Simulation summary

NTi8 (P4_2/mnm) / PET-OMat-S (machine-learned potential) / unit cell volume (Z = 2): 283.4 Å³